Calculations on trichromium silicide (Cr3Si) (Pm-3n) with revPBE+D3 yield a formation energy of -0.46 eV/atom. In experiments on it, the formation enthalpy is -33 kcal/mol (298 K).
Calculations on Pd5Bi (Cmme) with MACE-MPA-0 (machine-learned potential) (remark: without LO-TO splitting) yield a maximum zone-center phonon frequency (no LO-TO splitting) of 183 cm^-1.
Calculations on holes in Hf(CN2)2 (Pbcn) with r2SCAN + SOC yield a S (300 K, doping 1e+18 cm⁻³) of 566 uV/K, a S (300 K, doping 1e+19 cm⁻³) of 370 uV/K, a S (300 K, doping 1e+20 cm⁻³) of 186 uV/K and a S (300 K, doping 1e+21 cm⁻³) of 67 uV/K.
Calculations on TaAu5 (P4/mmm) with r²SCAN yield a shear modulus of elasticity of 31.2 GPa, an E-modulus of 88.2 GPa, a Poisson coefficient of 0.41, a density of 18.4 g/cm3, a bulk modulus −V(∂P/∂V) of 166 GPa and a universal anisotropy index (5G_V/G_R + K_V/K_R − 6) of 0.50.
With r²SCAN, we obtain for Sn4NiCa3 (Pmmn) a formation energy of -0.49 eV/atom.
Calculations on the ZnxCd1−xSe (x = 0.4375)/Zn0.125Cd0.25Mg0.625Se heterojunction (substrate: InP(001)) with HSE06 + SOC yield an electron barrier from Zn0.4375Cd0.5625Se into Zn0.125Cd0.25Mg0.625Se of 0.535 eV, a hole barrier from Zn0.4375Cd0.5625Se into Zn0.125Cd0.25Mg0.625Se of 0.465 eV, a calculated energy gap of Zn0.4375Cd0.5625Se of 1.68 eV and a calculated energy gap of Zn0.125Cd0.25Mg0.625Se of 2.68 eV.
Calculations on La on Ba's site in BaSr2O3 (P-3m1) with r2SCAN with HSE06 band edges (remark: further charges may be stable) yield a charge-state transition level (+/0) referenced to the VBM of 4.14 eV and a charge-state transition level (+/0) under the CBM of 0.01 eV.
Calculations on Eu2SiO3Cl2 (I4/m) (at 300 K) with r²SCAN yield a median MFP of heat-carrying phonons of 14 nm, a median heat-carrier speed of 1.8 km/s and a median τ of heat-carrying phonons of 5.1 ps.